crystal & case & functional & remark & E_sol relative to the pure solute element [eV] \\
\hline
B2 FeCo & isolated Sr impurity & DFT (r2SCAN) & it replaces Fe; with a chemical potential of -0.43 eV for the replaced atom & 4.94 \\